First-principles data

[r²SCAN+rVV10 and r²SCAN] Ca2MgBi2 in Cmc21, #36: single-crystal elastic constant C11 = 87.3 GPa, single-crystal elastic constant C12 = 29.7 GPa, single-crystal elastic constant C13 = 24.6 GPa, single-crystal elastic constant C22 = 65.4 GPa, single-crystal elastic constant C23 = 20.6 GPa, single-crystal elastic constant C33 = 30.1 GPa
[r2SCAN] Mg3Ir2In3 in P-62m, #189: total DOS at the Fermi energy calculated with SOC = 0.37 per eV per atom
[HSE06, as a correction to r²SCAN+U+rVV10] CrTiNbO6 in P42nm, #102, (110)-oriented surface (remark: the crystal distorts in a learned potential): surface ionization energy (HSE06) = 8.09 eV, electron affinity χ of the lowest-energy surface calculated with HSE06 = 4.76 eV
[r2SCAN] La2ReOs2B5 in C2, #5: total DOS at the Fermi energy calculated with SOC = 0.19 per eV per atom
[r2SCAN] ScAuGe in P-6m2, #187: occupation n_4p per Ge atom = 3.3, E_F-referenced center of mass of the occupied Ge 4p partial DOS = -4.15 eV
[r²SCAN + spin-orbit coupling] K2HfTeO6 in Fm-3m, #225: spin-orbit split-off energy = 0.019 eV, valence-band spin splitting Δ_v = 0.00 meV, valence-band linear Rashba/Dresselhaus spin-splitting coefficient = 0.00 eV Å, conduction-band spin splitting = 0.00 meV, SOC-induced spin-splitting parameter α (conduction band) = 0.00 eV Å
[r2SCAN] ZrTa2Ga in Cmcm, #63: total DOS at the Fermi energy calculated with SOC = 0.86 per eV per atom
[r2SCAN] LaMgGeH in P4/nmm: lightness (L*) = 77, redness (a*) = 2, CIELAB b* = -3, CIELAB chroma C* = 4
[r2SCAN] LaIrCuGe2 in I-4m2, #119: volume-normalised absorption cross-section of a small spherical particle in water over 400–700 nm = 17 μm²/μm³, volume-normalised absorption cross-section of a small spherical particle in water over 700–1350 nm = 8.7 μm²/μm³
[r2SCAN] IrPt2Zn8 in Immm, #71: Drude plasma frequency = 5.39 eV, v_F,rms = 7.31 ×10⁵ m/s, resistivity–mean free path product (ρλ) = 13.3 ×10⁻¹⁶ Ω m², min. plasma freq. = 3.69 eV, maximum Drude plasma frequency = 6.45 eV, resistivity × MFP along the best axis = 10.5 ×10⁻¹⁶ Ω m²
[HSE06] KHIF in Cm, #8: calculated bandgap = 5.27 eV
[r²SCAN + spin-orbit coupling] TiFeGe2 in P4/nmm: Ti orbital magnetic moment (spin quantization axis along c) = 0.000 Bohr magnetons